Formula, Space group, Case, Method, Remark, Result, lab value
CmCl₃, "P6₃/m, No. 176", -, HSE06 hybrid DFT, -, electronic dielectric constant 3.64; refractive index 1.91; n_max − n_min 0.090; electronic zero-frequency reflectivity R(0) 0.097; αel 11.3 Å³ per formula unit, -
ordered Hf₀.₅Zr₀.₅O₂, "P2₁, No. 4", Ce on the Zr site (CeZr), r2SCAN with HSE06 band edges, -, zero-phonon line (ZPL) for hole capture at q = -1 3.66 eV; structural relaxation energy after a defect of charge -1 captures a hole 0.86 eV; avg. phonon energy (h⁺ capture at q = -1) 72 meV; lower bound on the Huang–Rhys factor S for hole capture in charge state -1 12.0; classical hole capture barrier (q = -1) 2.27 eV; luminescence band maximum for radiative capture of a hole by the defect with charge -1 2.80 eV, -
C₁₁H₁₂ClN, "P2₁, No. 4", -, r2SCAN+rVV10 shifted to the HSE06 gap, -, "E_onset (direct absorption, α = 1/μm) 3.82 eV; calculated energy difference ΔE (absorption onset minus band gap) 0.01 eV; E_onset (direct absorption, α = 10/μm) 3.94 eV; direct contribution to the absorption coefficient at 589 nm 0.00 per μm; ideal solar cell efficiency for a 0.5 μm thick absorber with direct absorption only 0.2 %", -
pentatungsten trisilicide, "I4/mcm, No. 140", "Si 2p core level, reference: silicon, in space group 227", r2SCAN meta-GGA, -, binding energy with respect to EF 99.57 eV; core-level binding energy shift 0.78 eV; initial-state CLS 0.83 eV; final-state screening contribution to the chemical shift -0.05 eV, -
Sc₂NiSn₆, "Cmmm, No. 65", -, r2SCAN meta-GGA, -, compression modulus 74 GPa, -
BaAg2SiSe2S2, C2, -, r2SCAN+rVV10, -, principal EFG component Vzz at the Se site 21.8 ×10²¹ V/m²; quadrupole asymmetry parameter for selenium 0.84; principal EFG component Vzz at the S site 9.44 ×10²¹ V/m²; quadrupole asymmetry parameter for sulfur 0.81; magnitude of the S quadrupole coupling constant 15.8 MHz; highest pure quadrupole resonance frequency of sulfur 8.75 MHz, -
Ba4IrSe, C2/m, -, r2SCAN+rVV10, -, number of electrons in occupied 5p states per Ba atom 6.0; Ba 5p-band center vs. EF (occupied states) -14.20 eV; number of electrons in occupied 5d states per Ir atom 8.9; Ir 5d-band center vs. EF (occupied states) -1.91 eV; number of electrons in occupied 4p states per Se atom 5.5; Se 4p-band center vs. EF (occupied states) -3.52 eV, -
ordered Mg₀.₅Hg₀.₅Se, "P3m1, No. 156", "native Se interstitial (Seᵢ), growth conditions giving the lowest defect formation energy", r2SCAN+rVV10 with HSE06 band edges, -, defect formation energy at the valence band maximum (q = +2) 0.59 eV; defect formation energy at the valence band maximum (q = +1) 0.94 eV; defect formation energy at the valence band maximum (q = 0) 1.36 eV, -
TiMo₂VSi₄, "Pmm2, No. 25", -, HSEsol+SOC, -, calculated energy gap 0.00 eV, -
Ba₄Cu₃O₆(O₂), "R3m, No. 160", -, r2SCAN+U, -, compression modulus 103 GPa, -
VP₂O₇, "P1̄, No. 2", -, r2SCAN+U, -, me* (11° from c*) 7.6 mₑ; effective electron mass along a direction 10° from [010] 31 mₑ, -
NdMn2O5, Pbam, -, r2SCAN+U, -, gravimetric heat capacity at constant volume (298 K) 0.445 J/(g K), -
MgCd₂Zn₃S₆(101̄0) surface, "P31m, No. 157", t_film = 5.9 Å, MGGAC, -, calculated energy gap 3.46 eV, -
NiAu₅, "P2/m, No. 10", -, DFT (PBEsol), -, D_calc 17.82 g/cm3; average nearest-neighbor distance ⟨dNN⟩ 2.782 Å; lattice constant a 4.033 Å; unit-cell parameter b 4.035 Å; unit cell dimension c 6.290 Å; lattice angle β of the conventional cell 108.3 °, -
Nb₂Mn₃Fe, "P6₃/mmc, No. 194", -, r2SCAN meta-GGA, -, total magnetic moment per atom 0.00 μB per atom, -
ZrCuGaAl, "Pmmm, No. 47", -, DFT (PBEsol), -, compression modulus 122 GPa, -
Cr₃N, "C222₁, No. 20", -, r2SCAN meta-GGA, -, principal EFG component Vzz at the N site -1.08 ×10²¹ V/m²; quadrupole asymmetry parameter for nitrogen 0.24; magnitude of the N quadrupole coupling constant 0.532 MHz; highest pure quadrupole resonance frequency of nitrogen 0.430 MHz, -
ordered Sn₀.₇₅Ge₀.₂₅Te, "R3m, No. 160", -, r2SCAN + spin-orbit coupling, "The undoped crystal's own electrons and holes change the coefficient by 10 μV/K or more up to 10¹⁸ per cm³ at 300 K, up to 10¹⁹ at 600 K and up to 10¹⁹ at 900 K, and the second set's often at heavier doping and lower temperature too. Those values hang on the gap, and on giving electrons and holes the same relaxation time. r2SCAN usually makes a gap too narrow. HSE06 gives these bands a gap of 0.17 eV", "Seebeck tensor component Saa at 300 K without doping 24 uV/K; Seebeck tensor component Saa at 600 K without doping 85 uV/K; Seebeck tensor component Saa at 900 K without doping 122 uV/K; thermopower S (undoped, c direction, 300 K) 105 uV/K; thermopower S (undoped, c direction, 600 K) 106 uV/K; thermopower S (undoped, c direction, 900 K) 79 uV/K", -
RuAsP, "Pmn2₁, No. 31", -, r2SCAN meta-GGA, signs depend on the cell's orientation, electronic term of the EO tensor element r33 1.70 pm/V; electronic term of the EO tensor element r13 0.50 pm/V; electronic term of the EO tensor element r23 0.21 pm/V; electronic term of the EO tensor element r51 0.43 pm/V; electronic term of the EO tensor element r42 0.23 pm/V, -
La₃RuAg₂, "P2/m, No. 10", -, r2SCAN meta-GGA, -, mean Bader charge on lanthanum atoms 1.24 e; mean Bader charge on ruthenium atoms -1.62 e; mean Bader charge on silver atoms -1.05 e, -
NiGa₂Se₄, "P1, No. 1", -, r2SCAN shifted to the HSE06 gap, -, refractive index at 589 nm for light polarized at 39° to b 3.38; real part of the refractive index at 589 nm with the electric field 20° off the a axis 3.57; refractive index at 589 nm at 41° to the c axis 3.83, -
YIr₄Si₂, "P4₂/mnm, No. 136", -, r2SCAN meta-GGA, -, free-carrier plasma frequency 3.67 eV; Fermi velocity vF (rms) 4.06 ×10⁵ m/s; ρ0 × λ 16.3 ×10⁻¹⁶ Ω m²; plasma frequency along the direction where it is lowest 3.02 eV; largest intraband plasma frequency 4.70 eV; ρλ along the most favorable axis 9.64 ×10⁻¹⁶ Ω m², -
Mg3La3AuIn2, P31m, -, HSE12s, -, density of states within about 0.4 eV of the Fermi energy 0.721 states/eV per atom, -
Co₂FeAl (100) on KMgF₃ (100), -, -, r2SCAN+rVV10 with HSE06 band edges, this method failed a lab check: a barrier's change between two metals on one substrate, electron injection barrier 3.20 eV; hole injection barrier 6.60 eV, -
InTiF₅, "Immm, No. 71", electrons, HSE06 + spin-orbit coupling, -, thermoelectric power (TEP) at 300 K with doping of 1e+18 per cubic centimetre -751 uV/K; thermoelectric power (TEP) at 300 K with doping of 1e+19 per cubic centimetre -552 uV/K; thermoelectric power (TEP) at 300 K with doping of 1e+20 per cubic centimetre -354 uV/K; thermoelectric power (TEP) at 300 K with doping of 1e+21 per cubic centimetre -156 uV/K, -
ordered MgSi₀.₅Ge₀.₅O₃, "P1, No. 1", uniaxial strain ε = +0.75% along [001], DFT (PBEsol), doubtful: it relaxed to a cell whose proportions differ from the given one's by over 8%, hole conductivity effective mass (directional harmonic mean) 1.468 mₑ; energy relative to the unstrained structure 0.194 meV/atom; tension-positive uniaxial stress 0.575 GPa, -
chromium disulfide, "Fmm2, No. 42", -, rev-vdW-DF2, -, V/N 16.2 Å3/atom, -
"Fm-3m BaO(100) on I4/mmm Nd2O2Te(101), fit 2", -, -, r2SCAN+rVV10 with HSE06 band edges, 4f levels left out, valence band offset (BaO relative to Nd₂O₂Te) -1.47 eV; conduction band offset (BaO relative to Nd₂O₂Te) -0.418 eV, -
Ni₃Ge (110)/K₂SnCl₆ (110), -, -, r2SCAN+rVV10, this method failed a lab check: work of separation, work of separation 1.57 J m-2, -
NbBO₄ (110)/Ba₂ZrO₄ (001) junction, -, -, r2SCAN+rVV10 with HSE06 band edges, -, valence band offset (NbBO₄ relative to Ba₂ZrO₄) -3.19 eV; conduction band offset (NbBO₄ relative to Ba₂ZrO₄) -3.50 eV, -
potassium metaphosphate, "P2₁/c, No. 14", -, r2SCAN shifted to the HSE06 gap, -, static refractive index n(0) 1.51; electronic dielectric constant 2.28; refractive index n (λ = 589 nm) 1.52; birefringence in the long-wavelength limit 0.022; optical anisotropy Δn (589 nm) 0.023; Abbe number Vd 82, KPO3 (amorphous): refractive index = 1.474 (at 546.1 nm)
Mn₂Fe(001) surface, "C2/c, No. 15", t_film = 5.9 Å, r2SCAN meta-GGA, doubtful, work function 5.09 eV, -